According to PET-OMat-S (machine-learned potential), SnCd5Se5Te (P3m1) has a cell volume V (Z = 1) of 302.9 Å³. According to DFT-LDA, PbGe3Se4 (Pm) has a cell volume V of 184.7 Å³ and a number of formula units Z of 1. At the DFT (PBE) level, ScSbO4 (Cmmm) shows a cell volume V (12 atoms) of 147.0 Å³. At the rev-vdW-DF2 level, α-BeCl2 (Ibam) shows a cell volume V of 259.5 Å³, a number of formula units Z of 4 and a volume per atom of 21.63 Å³. According to r2SCAN+rVV10, ZnB4Sb3 (P2) has a cell volume V of 1254 Å³ and a number of atoms in the cell of 72. At the BEEF-vdW level, TaWMo2 (C2/m) shows a cell volume V (8 atoms) of 131.9 Å³. At the DFT (PBEsol) level, CaLaAuGa (F-43m) shows a cell volume V (16 atoms) of 395.1 Å³. At the r2SCAN meta-GGA level, Rb2PdPu3O12 (C2/m) shows a cell volume V of 619.2 Å³ and a number of atoms in the cell of 36. At the DFT (PBEsol) level, Sc2InN3 (P21/m) shows a cell volume V (12 atoms) of 139.1 Å³. At the optB88-vdW level, CaO2 (I4/mmm) shows a cell volume V (6 atoms) of 74.10 Å³ and a volume per atom of 12.35 Å³. At the PET-MAD-S 1.6 (machine-learned potential) level, SrPbTi2O6 (P4/mmm) shows a cell volume V of 120.2 Å³ and a number of atoms in the cell of 10. According to r2SCAN+SOC, Ti2RuNiBi2 (I-42d) has a cell volume V (Z = 4) of 463.0 Å³. According to mBEEF, Zr6AlC (R-3) has a cell volume V (hexagonal axes) of 484.2 Å³ and a number of formula units Z of 3. At the MACE-MPA-0 (machine-learned potential) level, PtCo3SiS2 (R-3m) shows a cell volume V (hexagonal axes, Z = 3) of 286.1 Å³. According to r2SCAN meta-GGA, Y6FeSb2 (P-62m) has a cell volume V (9 atoms) of 248.0 Å³. At the PET-MAD-S 1.6 (machine-learned potential) level, Ag5PS4Cl2 (Amm2) shows a cell volume V (Z = 2) of 517.3 Å³ and a volume per atom of 21.55 Å³. According to r2SCAN meta-GGA, Ba4Ni3O10 (Cmce) has a cell volume V of 930.2 Å³ and a number of formula units Z of 4. At the r2SCAN+rVV10 level, Mg2CdZnTe4 (I-42m) shows a cell volume V of 519.0 Å³, a number of formula units Z of 2 and a volume per atom of 32.44 Å³. According to r2SCAN+rVV10, Zr2VTe4 (C2/m) has a cell volume V of 365.8 Å³, a number of atoms in the cell of 14 and a volume per atom of 26.13 Å³. According to DFT (PBEsol), NbCu2 (Immm) has a cell volume V of 81.03 Å³ and a number of formula units Z of 2. At the PET-OMAD-S (machine-learned potential) level, TaNbVN3 (Amm2) shows a cell volume V (Z = 2) of 119.4 Å³. According to DFT (PBEsol), Sc2Tc (I4/mmm) has a cell volume V of 116.3 Å³ and a number of formula units Z of 2. According to DFT (PBEsol), LiHf2Cl6 (P-31m) has a cell volume V of 189.1 Å³ and a number of formula units Z of 1. According to HSE06 hybrid DFT, ilmenite LiNbO3 has a cell volume V (hexagonal axes, 30 atoms) of 334.5 Å³. At the DFT (PBEsol) level, Rh2O3 (R-3c) shows a cell volume V (hexagonal axes, 30 atoms) of 317.9 Å³. According to EAM (force field), Ag3Cu4 (I4/mmm) (remark: doubtful: it relaxed to a cell whose proportions differ from the given one's by over 8%) has a cell volume V of 196.4 Å³ and a number of atoms in the cell of 14. At the SCAN level, SnSi (F-43m) shows a cell volume V of 218.0 Å³, a number of formula units Z of 4 and a volume per atom of 27.26 Å³. At the MACE-MPA-0 (machine-learned potential) level, LaLuCO (R3m) shows a cell volume V (hexagonal axes) of 197.0 Å³ and a number of formula units Z of 3. At the r2SCAN meta-GGA level, RbAg4Br5 (I-4) shows a cell volume V (Z = 2) of 674.6 Å³. At the r2SCAN+rVV10 level, graphite (C) (P63/mmc) shows a cell volume V of 34.84 Å³ and a number of atoms in the cell of 4. According to PET-OMAD-S (machine-learned potential), Ba2AlTaO6 (P4/mmm) has a cell volume V (10 atoms) of 127.2 Å³ and a volume per atom of 12.72 Å³. At the DFT (PBEsol) level, WCuAl2 (P4/mmm) shows a cell volume V of 55.55 Å³ and a number of atoms in the cell of 4.